Calculated properties

Q: What does HSE give for CaIrAs (P-6m2)?
A: The calculated band gap E_g is 0.00 eV.